DFT results

## zircon ScVO4, uniaxial strain ∥ [001]: -3.6%
DFT-HSE06 results
strong-absorption onset (α = 10 μm⁻¹): 5.354 eV
optical reflectance for 589 nm light: 12.86 %
refractive index n (λ = 589 nm): 2.118
extinction coefficient κ (λ = 589 nm): 0.000
refractive index n (λ = 193 nm): 2.577
extinction coefficient κ (λ = 193 nm): 1.004

## Y2PtSi (#38), point defect Va_Pt[0], supercell of 24 atoms
DFT-r2SCAN results
D(E) averaged from about 0.4 eV below to about 0.4 eV above E_F: 0.531 states/eV per atom